DFT results

[r2SCAN+rVV10] Ti3Zn2Ga in Cmmm: net moment = 0.00 μB per formula unit
[r2SCAN+rVV10] ThZrBi in I4/mmm: magnetic moment = 0.00 μB/formula unit
[r²SCAN] Al2WO5 in C2/m: magnetic moment = 0.00 μB per formula unit
[GGA-PBEsol] BaAg5 in P6/mmm: magnetic moment per formula unit = 0.00 μB